Calculated properties

| crystal | symmetry | case | functional | result |
|---|---|---|---|---|
| BaCd2S3 | Immm | - | DFT (r2SCAN) | lowest optical phonon frequency at Γ (imaginary shown as negative) -127.5 1/cm; one-third of the trace of the high-frequency dielectric tensor 6.645; zero-frequency electronic refractive index (directional average) 2.578 |
| FeCoAl2 | P4/mmm | - | DFT (r2SCAN) | net magnetization 0.00 μB per atom |
| TlCaCo2Cl8 | P-1 | Co 2p core level, reference: CoTe2, in space group 164 | DFT (r2SCAN) | binding energy E_B (E_VBM = 0) 778.96 eV; XPS chemical shift 0.90 eV; core-level binding energy shift due to initial-state effects 0.81 eV; final-state contribution to the CLS 0.09 eV |
| Sr3La3Al3Ti2ReO18 | Cm | - | hybrid DFT (HSE06) | net magnetization 0.00 μB per atom |
| La2Ir5Ge3 | Ibam | - | DFT (r2SCAN) | ΔH_f -0.74 eV per atom |
| Ba4Sn3O10 | I4/mmm | - | DFT-PBEsol | bulk modulus B 130 GPa |
| BaB2Se6 | Cmce | - | DFT (r2SCAN) | density of states effective mass for electrons 2.9 m_e; electron effective density of states (Nc) at 300 K 1.2e+20 cm^-3; energy separation between the two lowest conduction bands 0.07 eV; effective mass (holes) 0.78 m_e; density-of-states mass m_d* for holes 0.78 m_e; effective density of states at the valence band edge at 300 K 1.7e+19 cm^-3 |
| Zr10Ge7 | P-31m | - | DFT (r2SCAN) | Zr 4d projected DOS at the Fermi level (states/eV per Zr atom) 0.67; Ge 4s projected DOS at the Fermi level (states/eV per Ge atom) 0.004; Ge 4p projected DOS at the Fermi level (states/eV per Ge atom) 0.092 |